Simulation summary

At the r²SCAN level, La₈Se₃O (Cm, monoclinic) shows an average DOS within approximately ±0.4 eV of the Fermi level of 1.170 states/eV per atom and an energy relative to the composition-weighted average of La₂O and La₂Se in their P63mc forms of 33.97 meV/atom.
According to r²SCAN+rVV10 shifted to the HSE06 gap, BaZrH₂Cl₈ (P1̄, triclinic) has a long-wavelength index of refraction of 1.77, a high-frequency relative permittivity of 3.13, a refractive index at 589 nm of 1.81, a zero-frequency electronic birefringence Δn(0) of 0.118, a birefringence Δn at 589 nm of 0.125 and an Abbe coefficient of 28.
At the r²SCAN+rVV10 level, CuPd(110) on B-ended Mo2B(001) (CuAl2 structure) shows a work of separation (WoS) of 3.85 J m-2, a work of adhesion (limited to the metal's work of cohesion) of 3.85 J m-2, a Young's contact angle of 14 ° and an interfacial distance of 1.58 angstrom.
At the HSE level, C on P's site in Sr3Ga2P4 (C2/c) (site 8f at 0.16 0.08 0.58) shows a (0/-) acceptor level above the valence band of 0.25 eV and a (0/-) acceptor level below the conduction band of 1.52 eV.
According to r²SCAN, RbNa2B6O10Cl (P212121) has an E_hull of 1 meV/atom, a cohesive energy of the solid of 6.01 eV per atom and a mass per unit volume of 2.54 g/cc.
At the HSE level, Rb2NaVOF5 (I4mm) shows a calculated E_gap of 4.18 eV.
According to r²SCAN, Zr₄PN₂ (Cmcm, orthorhombic) has an unscreened Drude ħω_p of 3.22 eV, a minimum unscreened plasma energy over polarizations of 2.64 eV, a lowest plasmon energy of 17.47 eV, a localised surface plasmon Q factor (−ε_1/ε_2) for 633 nm light of 0.02, an absorptance averaged over the solar spectrum in the opaque limit of 42 % and a T_lum (film thickness 10 nm) of 22 %.
According to r²SCAN, Ba₁₀CaLa (I4/mmm, tetragonal) ((100) biaxial strain, ε = +2%) has a lowest zone-center optical phonon frequency (negative if imaginary) of 25.94 1/cm.
According to r²SCAN, Hf₃PtAl₃Si₂ (P6̄2m, hexagonal) has a formation energy of -0.75 eV per atom.
At the r²SCAN level, ScNi2Pt (P4/mmm) shows a lightness in the CIE L*a*b* color space of 83, an a* of -1, a yellowness (b*) of 3 and a C*_ab of 3.
According to r²SCAN, MgZrPdCu (F4̄3m, cubic) has an absorption cross section per unit volume of a small sphere in water from 400 to 700 nm of 21 μm²/μm³ and an absorption cross section per unit volume of a small sphere in water from 700 to 1350 nm of 8.5 μm²/μm³.
According to r²SCAN, quasi-harmonic to first order, Zn₃Cr₃O₈ (R3̄m, rhombohedral) has a direction-averaged linear expansion coefficient α_L(300 K) computed with the r2SCAN functional of 6.7 ×10⁻⁶ K⁻¹, a linear thermal expansivity α averaged from 300 K to 1000 K using the r2SCAN meta-GGA of 8.3 ×10⁻⁶ K⁻¹, a thermodynamic Gruneisen parameter γ_th at T = 300 K from the r2SCAN meta-GGA of 1.23 and a constant-volume thermal pressure coefficient at 300 K from the r2SCAN functional of 3.77 MPa/K.
According to HSE, the (Y_Ca–Fᵢ) defect complex in fluorite CaF₂ (remark: the host may rearrange around F_i(+1)) has an E_bind (isolated defects minus complex) for Fermi level at the host's own trapped hole's level of -0.35 eV.
At the HSE06+D3(BJ) level, Ba₂Ca₂IBr₇ (Cm, monoclinic) (using the Sr₂Ca₂IBr₇ cell parameters) (remark: without LO-TO splitting) shows a highest-frequency Γ mode without LO–TO splitting of 227 1/cm.
At the r²SCAN+U level, Ba₂CrF₆ (P2₁/c, monoclinic) shows a calculated min. direct gap of 2.74 eV.
At the HSE level, Ge3Si2C3 (Fmm2) shows a lowest zone-center optical phonon frequency (negative if imaginary) of 175.6 1/cm.
At the r²SCAN+rVV10 level, Sn2ZnCdTe4 (P3m1) (+1% biaxial strain in the (0001) plane) shows an a-axis lattice constant of 4.374 angstrom, a unit-cell parameter c of 16.99 angstrom, a mass per unit volume of 5.459 g/cc, an average nearest-neighbor distance ⟨d_NN⟩ of 2.779 angstrom, a minimum distance from Te to its nearest neighbors of 2.619 angstrom and a distance from tellurium to the furthest atom in its first coordination sphere of 2.953 angstrom.
At the r²SCAN+rVV10 level, amorphous Zn42Sn31Zr22In5 oxide (remark: a learned potential made the glass) shows a harmonic phonon specific heat at 100 K of 0.186 J/(g K), a harmonic phonon specific heat at 150 K of 0.276 J/(g K), a harmonic phonon specific heat at 200 K of 0.345 J/(g K), a harmonic phonon specific heat at 250 K of 0.395 J/(g K), a harmonic phonon specific heat at 300 K of 0.431 J/(g K) and a harmonic phonon specific heat at 400 K of 0.476 J/(g K).
According to GGA-PBEsol, NdY₂O₄Cl (P4/mmm, tetragonal) has a formation energy of -3.28 eV per atom.
According to r²SCAN, Al(SeO₄)F (C2/c, monoclinic) has an electron effective mass along b of 0.52 m₀, a m_e* (7° from a*) of 0.61 m₀ and a conduction-band effective mass at 7° from the c axis of 0.67 m₀.
According to r²SCAN, a (001) slab of Sc₆Ru₅Si (Cmmm, orthorhombic) (top layer half a layer of Ru₂Si, then 3 Sc) has an E_surf of 1.84 J m-2.
According to r²SCAN with spin–orbit coupling, holes in BaNb2O6 (Pmma) has a S at carrier concentration 1e+18 cm⁻³ and T = 600 K of 795 μV/K, a S at carrier concentration 1e+19 cm⁻³ and T = 600 K of 596 μV/K, a S at carrier concentration 1e+20 cm⁻³ and T = 600 K of 398 μV/K and a S at carrier concentration 1e+21 cm⁻³ and T = 600 K of 202 μV/K.
At the r²SCAN level, YCoB₂ (Pnma, orthorhombic) (temperature: 600 K) shows a 50% quantile of the κ_L-weighted phonon frequency distribution for a 100 nm grain size of 114 1/cm and a 90% quantile of the κ_L-weighted phonon frequency distribution for a 100 nm grain size of 174 1/cm.
According to HSE, Ca2AgMnCl8 (P2/m) has a calculated bandgap E_g for a single spin orientation of 5.47 eV.